alpha-Si3N4 (P31c), Ca on Si's site, site 6c at 0.08 0.51 0, in the growth that favours it most | r2SCAN with HSE06 band edges | formation energy with Fermi level at valence band top (charge -1) 7.21 eV | formation energy with Fermi level at valence band top (charge -2) 10.34 eV
La2SnS5 (Pbam), S vacancy, site 4g at 0.19 0.07 0, in the growth that favours it most | r2SCAN with HSE06 band edges (remark: further charges may be stable) | formation energy with Fermi level at valence band top (charge +2) -0.58 eV
RbH2PO3 (P21/c), Rb vacancy, site 4e at 0.4 0.24 0.49, in equilibrium with the phases into which the crystal would decompose | r2SCAN with HSE06 band edges (remark: further charges may be stable) | formation energy with Fermi level at valence band top (charge 0) 2.97 eV | formation energy with Fermi level at valence band top (charge -1) 5.36 eV
ordered Mg₀.₇₅Hg₀.₂₅Se (P4̄3m), chromium dopant on a magnesium site, at the chemical potential limit most favorable to the defect | r2SCAN+rVV10 with HSE06 band edges | formation energy with Fermi level at valence band top (charge +3) 0.23 eV | formation energy with Fermi level at valence band top (charge +2) -0.21 eV | formation energy with Fermi level at valence band top (charge +1) 0.17 eV | formation energy with Fermi level at valence band top (charge 0) 1.30 eV | formation energy with Fermi level at valence band top (charge -1) 3.72 eV
Li2PdO2 (Immm), Pd on Li's site, in the growth that favours it most | r2SCAN with HSE06 band edges | formation energy with Fermi level at valence band top (charge +1) 0.16 eV | formation energy with Fermi level at valence band top (charge 0) 1.54 eV | formation energy with Fermi level at valence band top (charge -1) 3.77 eV
KAgO (I4/mmm), potassium self-interstitial, at the chemical potential limit most favorable to the defect | r2SCAN with HSE06 band edges | formation energy with Fermi level at valence band top (charge 0) 2.29 eV
Nb₂O₅ (niobium(V) oxide) (P1), oxygen vacancy, 1a site at x = 0.86, y = 0.31, z = 0.41, growth conditions giving the lowest defect formation energy | r2SCAN with HSE06 band edges (remark: further charges may be stable) | formation energy with Fermi level at valence band top (charge +2) -3.31 eV | formation energy with Fermi level at valence band top (charge +1) -1.07 eV
La₂Si₂O₇ (lanthanum disilicate) (P1), interstitial hydrogen atom, at the chemical potential limit most favorable to the defect | r2SCAN with HSE06 band edges | formation energy with Fermi level at valence band top (charge +1) -2.08 eV | formation energy with Fermi level at valence band top (charge -1) 6.39 eV
4M-yttrium fluoroselenide, selenium self-interstitial, at the chemical potential limit most favorable to the defect | r2SCAN with HSE06 band edges | formation energy with Fermi level at valence band top (charge +2) 0.74 eV | formation energy with Fermi level at valence band top (charge 0) 1.03 eV | formation energy with Fermi level at valence band top (charge -2) 4.94 eV
Ag2ZnGeSe4 (I-4), interstitial H, in the growth that favours it most | r2SCAN with HSE06 band edges | formation energy with Fermi level at valence band top (charge +1) 0.73 eV | formation energy with Fermi level at valence band top (charge -1) 3.01 eV
ordered InAs₀.₅P₀.₅ (P4̄m2), arsenic self-interstitial, at the chemical potential limit most favorable to the defect | r2SCAN+rVV10 with HSE06 band edges | formation energy with Fermi level at valence band top (charge +1) 2.14 eV | formation energy with Fermi level at valence band top (charge 0) 2.88 eV | formation energy with Fermi level at valence band top (charge -1) 3.86 eV
ternary skutterudite Ge3Ir2S3 (R-3), Cl on S's site, site 18f at 0.03 0.19 0.83, in the growth that favours it most | r2SCAN with HSE06 band edges | formation energy with Fermi level at valence band top (charge +1) 0.75 eV | formation energy with Fermi level at valence band top (charge 0) 2.00 eV | formation energy with Fermi level at valence band top (charge -1) 2.93 eV
Ag₂O₃ (disilver trioxide) (Fdd2), nitrogen dopant on an oxygen site, 16b site (0.02, 0.33, 0.12), in equilibrium with the compound's decomposition products | r2SCAN with HSE06 band edges | formation energy with Fermi level at valence band top (charge +1) 3.58 eV | formation energy with Fermi level at valence band top (charge 0) 4.32 eV | formation energy with Fermi level at valence band top (charge -1) 6.03 eV
SrSc2S4 (Pnma), Sc on Sr's site, in the growth that favours it most | r2SCAN with HSE06 band edges (remark: further charges may be stable) | formation energy with Fermi level at valence band top (charge +1) -0.69 eV | formation energy with Fermi level at valence band top (charge 0) 1.20 eV | formation energy with Fermi level at valence band top (charge -1) 4.14 eV
NaPO₃ (sodium metaphosphate) (P1̄), interstitial lithium atom, at the chemical potential limit most favorable to the defect | r2SCAN with HSE06 band edges (remark: further charges may be stable) | formation energy with Fermi level at valence band top (charge +1) -2.94 eV
chalcopyrite copper indium diselenide, selenium self-interstitial, at the chemical potential limit most favorable to the defect | r2SCAN with HSE06 band edges | formation energy with Fermi level at valence band top (charge 0) 1.88 eV | formation energy with Fermi level at valence band top (charge -1) 3.51 eV